Q: What does r2SCAN+rVV10 with HSE06 band edges give for Eu on Cd's site in Cd2TeSe [P-4m2] (in the growth that favours it most)?
A: The ΔH_f (E_F = E_VBM + E_g/2) is 1.28 eV.

Q: What does r2SCAN + SOC give for p-type carriers in struvite-type KMgAsO4·6H2O (remark: The holes are so heavy that they may hop rather than move in bands, which the calculation assumes)?
A: The Seebeck coefficient at 900 K and a carrier concentration of 1e+18 cm⁻³ is 890 uV/K, the Seebeck coefficient at 900 K and a carrier concentration of 1e+19 cm⁻³ is 692 uV/K, the Seebeck coefficient at 900 K and a carrier concentration of 1e+20 cm⁻³ is 493 uV/K and the Seebeck coefficient at 900 K and a carrier concentration of 1e+21 cm⁻³ is 293 uV/K.

Task: estimate the r2SCAN+rVV10 result for the fcc Pt (110)/L-Mg2NF (101) interface, lattice match 3 (remark: this method failed a lab check: work of separation).
Answer: work of separation (WoS) 1.70 J m⁻²

Task: estimate the AMSET without the carriers' screening of phonons (r2SCAN's bands fitted to HSE06's, with spin-orbit coupling) result for stannite Cu2CdSiTe4 [I-42m].
Answer: Seebeck coefficient calculated with AMSET at 600 K and an electron concentration of 10¹⁹ cm⁻³ -286 uV/K and Fröhlich scattering rate for electrons in the pristine material at 600 K 31.6 per ps

Q: What does r2SCAN give for La2ScInO6 [P21/c] (at 300 K)?
A: The median mean free path of heat carriers is 58 nm, the thermal-conductivity-weighted median phonon group velocity is 3.0 km s⁻¹ and the median phonon scattering time for heat-carrying modes is 14 ps.

Q: What does r2SCAN give for melt-quenched amorphous 36.1B2O3-63.9SiO2 (mol%) (remark: a learned potential made the glass)?
A: The static dielectric constant is 3.524.

Q: What does r2SCAN+rVV10 give for rhombohedral MnZr6I12 [R-3]?
A: The hull distance is 0.0 meV/atom, the E_coh is 4.00 eV/atom, the density is 5.51 g/cm³ and the spin-orbit-corrected formation energy per atom is -0.998 eV/atom.

Task: estimate the r2SCAN result for tetragonal ScPt2Ag [I4/mmm].
Answer: resistivity ρ at 300 K 8.1 micro-ohm cm

Q: What does r2SCAN give for tetragonal La5Au2Bi [I4/mcm]?
A: The principal EFG component V_zz at the Bi site is -10.8 ×10²¹ V/m², the EFG asymmetry parameter η at the Bi site is 0.00, the modulus of the bismuth nuclear quadrupole coupling e²Qq/h is 110 MHz and the highest zero-field quadrupole resonance frequency of the Bi nuclei is 18.3 MHz.

Q: What does r2SCAN+rVV10 give for Ba3Pd2P2 [Immm]?
A: The average net Bader charge per Ba atom is 1.24 e, the average net Bader charge per Pd atom is -0.60 e and the average net Bader charge per P atom is -1.27 e.

Task: estimate the LAK result for cubic HgAl2 [Fm-3m].
Answer: mean density of states in a window of roughly ±0.2 eV centred on E_F 0.221 states/eV per atom and average v_F 11.01 10⁵ m/s

Task: estimate the r2SCAN+rVV10 result for rhombohedral Na2MgGeBr6 [R3].
Answer: average net Bader charge per Na atom 0.87 e, average net Bader charge per Mg atom 1.71 e, average net Bader charge per Ge atom 1.04 e and average net Bader charge per Br atom -0.75 e

Task: estimate the r2SCAN+rVV10 result for monoclinic Ag2In2TeS3 [C2].
Answer: occupied Te 5s band centre relative to the VBM -10.90 eV, tellurium 5p occupation number per atom 4.5, occupied Te 5p band centre relative to the VBM -2.27 eV, sulfur 3p occupation number per atom 4.8 and occupied S 3p band centre relative to the VBM -3.14 eV

Task: estimate the r2SCAN + SOC result for p-type carriers in cubic YInF6 [Fm-3m].
Answer: maximum power factor divided by relaxation time at 300 K 32 ×10¹⁰ W/(m K² s), maximum power factor divided by relaxation time at 600 K 42 ×10¹⁰ W/(m K² s) and maximum power factor divided by relaxation time at 900 K 46 ×10¹⁰ W/(m K² s)

Task: estimate the r2SCAN+rVV10 result for Ba4TaP4 [P42/nmc].
Answer: density of states at the Fermi level 0.26 per eV per atom

Task: estimate the r2SCAN result for Au4Zn2Al [I4/mmm].
Answer: a-axis lattice constant 6.008 angstrom, c-axis lattice parameter 6.621 angstrom, density 13.14 g/cm³, mean nearest-neighbour distance 2.693 angstrom, shortest Zn–X distance (X in the first shell) 2.693 angstrom and maximum first-shell bond length around zinc 2.693 angstrom